Computed values

Q: What does r2SCAN meta-GGA give for Zn9Be2Ca (110) (I4_1/amd)?
A: The specific surface energy is 1.2 J/m².

Task: estimate the r2SCAN meta-GGA result for Ru3B (11-23) (R-3c).
Answer: specific surface energy 1.9 J/m²